Calculated properties

compound & symmetry & case & functional & remark & effective mass of electrons [m_e] \\
\hline
wolframite-type InVO4 & P2/c & +1% biaxial strain in the (100) plane & HLE17 & doubtful & 3.00 \\